DFT results

Calculations on rhombohedral barium metatitanate with optB88-vdW yield a cell volume V (hexagonal axes) of 198.1 Å³ and a number of atoms in the cell of 15.